Mn₃Co₄Al (I4/mmm) was studied in r²SCAN, where its percent change of axes for 1 percent of volume (a) equals 0.32 and its percent change of axes for 1 percent of volume (c) equals 0.35.

Ca3NbO6 (P21/c) was studied in r²SCAN (remark: In frozen waves, with the same functional and other k-points, the mode nearest to the one at 319i cm⁻¹ lies at 286i, so that frequency is doubtful; In frozen waves, with the same functional and other k-points, the mode nearest to the one at 130i cm⁻¹ lies at 113i, so that frequency is doubtful), where its percent change of axes for 1 percent of volume (a) equals 0.28, its percent change of axes for 1 percent of volume (b) equals 0.22 and its percent change of axes for 1 percent of volume (c) equals 0.47.

Within r2SCAN+rVV10, CaMg₂Bi₂ (P3̄m1) is found to have a percent change of axes for 1 percent of volume (a) of 0.31 and a percent change of axes for 1 percent of volume (c) of 0.39.

3R-molybdenum diselenide was studied in r2SCAN+rVV10, where its percent change of axes for 1 percent of volume (a) equals 0.11 and its percent change of axes for 1 percent of volume (c) equals 0.79.

dihafnium silicide (Hf₂Si) (I4/mcm) was studied in r²SCAN, where its percent change of axes for 1 percent of volume (a) equals 0.33 and its percent change of axes for 1 percent of volume (c) equals 0.34.

Within r2SCAN+U, Ba₂Ti₅O₉ (Pmm2) is found to have a percent change of axes for 1 percent of volume (a) of 0.29, a percent change of axes for 1 percent of volume (b) of 0.32 and a percent change of axes for 1 percent of volume (c) of 0.39.

CoFeAlO₄ (P4₁22) was studied in r2SCAN+U, where its percent change of axes for 1 percent of volume (a) equals 0.33 and its percent change of axes for 1 percent of volume (c) equals 0.35.

Within r²SCAN, NbCuGa₂ (P4/mmm) is found to have a percent change of axes for 1 percent of volume (a) of 0.35 and a percent change of axes for 1 percent of volume (c) of 0.30.

Within r²SCAN, SrNi12B6 (R-3m) is found to have a percent change of axes for 1 percent of volume (a) of 0.34 and a percent change of axes for 1 percent of volume (c) of 0.32.

beta-tin(II) sulfide was studied in r2SCAN+rVV10, where its percent change of axes for 1 percent of volume (a) equals 0.19, its percent change of axes for 1 percent of volume (b) equals 0.59 and its percent change of axes for 1 percent of volume (c) equals 0.23.

perovskite strontium tantalum oxynitride was studied in r²SCAN (remark: In frozen waves, with the same functional and other k-points, the mode nearest to the one at 62i cm⁻¹ lies at 44i, so that frequency is doubtful), where its percent change of axes for 1 percent of volume (a) equals 0.39 and its percent change of axes for 1 percent of volume (c) equals 0.21.

Within r2SCAN+U, CoSb₂O₄ (P4₂/m) is found to have a percent change of axes for 1 percent of volume (a) of 0.39 and a percent change of axes for 1 percent of volume (c) of 0.21.

stannite-type Cu₂CdSnTe₄ was studied in r2SCAN+rVV10, where its percent change of axes for 1 percent of volume (a) equals 0.34 and its percent change of axes for 1 percent of volume (c) equals 0.32.

Ba₃Al₂Si₂ (Immm) was studied in r²SCAN, where its percent change of axes for 1 percent of volume (a) equals 0.27, its percent change of axes for 1 percent of volume (b) equals 0.36 and its percent change of axes for 1 percent of volume (c) equals 0.37.

VNiP (Pnma) was studied in r²SCAN, where its percent change of axes for 1 percent of volume (a) equals 0.35, its percent change of axes for 1 percent of volume (b) equals 0.39 and its percent change of axes for 1 percent of volume (c) equals 0.27.

Within r²SCAN, topaz-type Al₂GeO₄F₂ is found to have a percent change of axes for 1 percent of volume (a) of 0.25, a percent change of axes for 1 percent of volume (b) of 0.36 and a percent change of axes for 1 percent of volume (c) of 0.39.

BaCa(CO3)2 (P21/m) was studied in r²SCAN, where its percent change of axes for 1 percent of volume (a) equals 0.27, its percent change of axes for 1 percent of volume (b) equals 0.13 and its percent change of axes for 1 percent of volume (c) equals 0.53.

SrP₃ (C2/m) was studied in r²SCAN, where its percent change of axes for 1 percent of volume (a) equals 0.18, its percent change of axes for 1 percent of volume (b) equals 0.32 and its percent change of axes for 1 percent of volume (c) equals 0.50.

paratellurite (tellurium dioxide) was studied in r²SCAN, where its percent change of axes for 1 percent of volume (a) equals 0.35 and its percent change of axes for 1 percent of volume (c) equals 0.30.

Within r²SCAN, CaAgTeF (P4/nmm) is found to have a percent change of axes for 1 percent of volume (a) of 0.29 and a percent change of axes for 1 percent of volume (c) of 0.42.

WMo2O6 (P42/mnm) was studied in r2SCAN+U, where its percent change of axes for 1 percent of volume (a) equals 0.38 and its percent change of axes for 1 percent of volume (c) equals 0.25.